Calculated properties

crystal & symmetry & functional & upper limit of the energy barrier to polarisation reversal [meV atom⁻¹] & upper bound on the ideal switching field [MV/cm] & excess energy of the non-polar reference phase over the polar crystal [meV atom⁻¹] \\
\hline
Zn2InPN4 & Pmn2_1 & DFT (r2SCAN) & 383 & 62.3 & 383 \\